{"formula": "W2RuNi", "sg": "P4/mmm", "xc": "HSE06", "lowest Γ-point phonon frequency excluding acoustic modes (imaginary reported as negative) [1/cm]": 112.6}
{"formula": "TiTa5Ru6", "sg": "Immm", "xc": "r²SCAN", "reflectance at 450 nm [%]": 58, "reflectance at 550 nm [%]": 54, "reflectance at 633 nm [%]": 55, "reflectance at 650 nm [%]": 55}
{"formula": "MnGa2SbO8", "sg": "Cmmm", "xc": "r²SCAN+U", "Mn spin moment magnitude (with SOC) [μB]": 2.56, "net spin magnetisation including spin-orbit coupling [μB per formula unit]": 2.00}
{"formula": "V3Cr2Al", "sg": "P4/mmm", "xc": "r²SCAN", "mean atoms-in-molecules (AIM) charge on V [e]": 0.38, "mean atoms-in-molecules (AIM) charge on Cr [e]": -0.45, "mean atoms-in-molecules (AIM) charge on Al [e]": -0.24}
{"formula": "Ca2Ge(100) (Pnma)/ZrSe2(0001) (P-3m1) junction", "xc": "r²SCAN+rVV10", "work of separation (WoS) [J/m²]": 1.07, "shortest distance across the interface [Å]": 2.85}
{"formula": "C12H13ClN2O", "sg": "Pmn2_1", "xc": "r²SCAN+rVV10", "E above hull [meV per atom]": 173, "cohesive energy [eV atom⁻¹]": 4.89, "ρ_calc [g/cm³]": 1.37}
{"formula": "TiNb2Pd", "sg": "P4mm", "xc": "r²SCAN", "mean atoms-in-molecules (AIM) charge on Ti [e]": 1.08, "mean atoms-in-molecules (AIM) charge on Nb [e]": 0.10, "mean atoms-in-molecules (AIM) charge on Pd [e]": -1.29}
{"formula": "RbCdInP2", "sg": "C2/m", "xc": "r²SCAN+rVV10", "formation enthalpy [eV atom⁻¹]": -0.4}